Calculated properties

CdSnP2 [Pna21] | r²SCAN | crystal density 4.77 g/cm3 | formation energy with respect to competing phases -21 meV per atom | atomization energy per atom 2.95 eV/atom [experiment: CdSnP2 (chalcopyrite, I-42d): density = 4.853 g/cm³ (X-ray)]
tetragonal CrMgRb2F6 [I4/mmm] | r2SCAN+U | crystal density 4.18 g/cm3 | formation energy with respect to competing phases 23 meV per atom